DFT results

IrNi2Sr (R3m) | r2SCAN meta-GGA | nearest-neighbour Ni–Ir distance: 2.41 Å | minimum Ni–Ni interatomic distance: 2.42 Å | nearest-neighbour Sr–Ni distance: 2.82 Å
O3SeZn (Pnma), N on the O site (NO), site 8d at 0.19 0.08 0.37 | r2SCAN with HSE06 band edges | full width at half maximum of the emission band at room temperature for electron capture at charge 0: 0.64 eV